Mn2Ga (I4/mmm, polycrystal, tetragonal DO22, fit below 5 K; sample contains unknown impurity) by measurement -> Sommerfeld coefficient 15.99 mJ/(mol K²)
NpOs2 (paramagnetic state, above Curie temperature of 7.5 K) by measurement -> Sommerfeld coefficient 92.1 mJ/(mol K²)
Zr0.9Hf0.1Zn2 (Fd-3m, MgCu2 type) by measurement -> Sommerfeld coefficient 42.3 mJ/(mol K²)
UPt3 (heavy-fermion, c/T extrapolated to 0 K) by measurement -> Sommerfeld coefficient 420 mJ/(mol K²)